First-principles data

NiSiSe3 (C2/m) by r²SCAN+rVV10 => hole mass (at 16° from a) 1.4 m_e, hole mass (along b) 7.9 m_e, hole mass (at 16° from the normal to the ab plane) 8.4 m_e
Ca₃Sr₂Sb₄ (P2₁/c) by r²SCAN+rVV10 => hole mass (at 18° from a) 0.36 m_e, hole mass (at 18° from the normal to the ab plane) 1.2 m_e, hole mass (along b) 1.3 m_e
AgZnF5 (P-1) by DFT-r2SCAN => hole mass (at 8° from [10−1]) 2.0 m_e, hole mass (at 16° from the normal to the ac plane) 2.9 m_e, hole mass (at 23° from [1−11]) 14 m_e
InHoBa₃S₆ (R-3c) by r²SCAN+rVV10 => hole mass (in the ab plane) 1.8 m_e, hole mass (along c) 1.5 m_e
UAg₃S₄ (P2/c) by DFT-r2SCAN => hole mass (at 3° from [101]) 0.36 m_e, hole mass (along b) 0.41 m_e, hole mass (at 5° from [10−1]) 19 m_e
SmYS2Br2 (Pmm2) by r²SCAN+rVV10 => hole mass (along b) 0.22 m_e, hole mass (along a) 1.1 m_e
MnAgYCl₆ (P-31c) by r²SCAN+U+rVV10 => hole mass (in the ab plane) 2.7 m_e, hole mass (along c) 2.8 m_e
CsK3Tl2Cl6 (C2/m) by r²SCAN+rVV10 => hole mass (at 24° from [10−1]) 2.0 m_e, hole mass (at 18° from [101]) 5.4 m_e, hole mass (along b) 6.1 m_e
GaCl₂F (Pnna) by r²SCAN+rVV10 => hole mass (along a) 1.4 m_e, hole mass (along b) 3.0 m_e
RbYGeS3 (P21/m) by r²SCAN+rVV10 => hole mass (along b) 0.40 m_e, hole mass (along [101]) 1.9 m_e
CeCaN₂ (I4₁/amd) by DFT-r2SCAN => hole mass (in the ab plane) 4.5 m_e, hole mass (along c) 0.89 m_e
AlCrSe3 (Pnma) by DFT-r2SCAN => hole mass (along b) 2.8 m_e, hole mass (along a) 7.1 m_e, hole mass (along c) 9.2 m_e
SrThB₂O₆ (R-3) by DFT-r2SCAN => hole mass (in the ab plane) 3.8 m_e, hole mass (along c) 3.5 m_e
SbOF₃ (P4₂/mnm) by r²SCAN+rVV10 => hole mass (along c) 4.3 m_e
RhSBr (C2/m) by r²SCAN+rVV10 => hole mass (at 20° from a) 1.0 m_e, hole mass (along b) 1.8 m_e, hole mass (at 20° from the normal to the ab plane) 2.5 m_e
FrEuCl3 (I4/mcm) by r²SCAN+rVV10 => hole mass (in the ab plane) 15 m_e, hole mass (along c) 18 m_e
RhCrSbO₆ (P4₂nm) by r²SCAN+U => hole mass (in the ab plane) 1.8 m_e, hole mass (along c) 4.9 m_e
CrWO4 (P21/c) by r²SCAN+U => hole mass (at 10° from [101]) 0.78 m_e, hole mass (at 9° from [10−1]) 3.0 m_e, hole mass (along b) 4.4 m_e
N₂SeS₂O₂ (C2/c) by r²SCAN+rVV10 => hole mass (at 8° from [10−1]) 0.83 m_e, hole mass (at 30° from the normal to the ab plane) 1.6 m_e, hole mass (along b) 3.3 m_e
CsHSi₂O₅ (Pnma) by DFT-r2SCAN => hole mass (along c) 3.9 m_e, hole mass (along b) 13 m_e, hole mass (along a) 22 m_e
Co₂Li₁₁O₈ (Pmm2) by r²SCAN+U => hole mass (along a) 47 m_e
ramanite-(Cs) (CsB₅O₆(OH)₄·2H₂O) by r²SCAN+rVV10 => hole mass (at 2° from c) 12 m_e, hole mass (along b) 17 m_e, hole mass (at 2° from the normal to the bc plane) 21 m_e
AgRbSe (P-6m2) by r²SCAN+rVV10 => hole mass (in the ab plane) 0.32 m_e, hole mass (along c) 6.9 m_e
PtP₂O₆ (Pmna) by DFT-r2SCAN => hole mass (along b) 2.2 m_e, hole mass (along c) 4.4 m_e
ZrOSe (P4/nmm) by DFT-r2SCAN => hole mass (in the ab plane) 0.44 m_e, hole mass (along c) 1.0 m_e
RbAg2ThCl8 (P-1) by r²SCAN+rVV10 => hole mass (at 14° from a) 0.35 m_e, hole mass (at 5° from [111]) 7.8 m_e
TiZr₃Pb₄O₁₂ (Pm) by DFT-r2SCAN => hole mass (along b) 0.62 m_e, hole mass (at 4° from the normal to the ab plane) 0.69 m_e, hole mass (at 4° from a) 1.5 m_e
C14H15ClN2O (P-1) by r²SCAN+rVV10 => hole mass (at 18° from [11−1]) 8.0 m_e, hole mass (at 18° from [111]) 9.9 m_e, hole mass (at 8° from [1−10]) 19 m_e
Nb₃SeI₃Br₄ (P3m1) by r²SCAN+rVV10 => hole mass (in the ab plane) 7.2 m_e, hole mass (along c) 7.9 m_e
FeCsI₃ (C2/c) by r²SCAN+U+rVV10 => hole mass (along b) 1.2 m_e, hole mass (at 14° from a) 1.7 m_e, hole mass (at 14° from the normal to the ab plane) 3.8 m_e
Ti₂O₆P (C2/m) by r²SCAN+U => hole mass (at 3° from c) 2.4 m_e, hole mass (at 3° from the normal to the bc plane) 45 m_e
PtCaGeO₆ (P-31c) by DFT-r2SCAN => hole mass (in the ab plane) 1.0 m_e